We ran r²SCAN on BaPoO$_3$ [R3c] and found that its unit cell volume (hexagonal axes, 30 atoms) is 524.4 Å³.
We ran GGA-PBEsol on Mo$_3$Co [Pm-3n] and found that its cell volume V (Z = 2) is 112.9 Å³ and its volume per atom is 14.11 Å³.